{"formula": "Hf4AlGeC2", "sg": "P-6m2", "xc": "r2SCAN", "barycentre of the filled part of the Ge 4p band referenced to the Fermi energy [eV]": -3.03, "C 2p PDOS per atom integrated over occupied states": 3.3, "barycentre of the filled part of the C 2p band referenced to the Fermi energy [eV]": -3.64}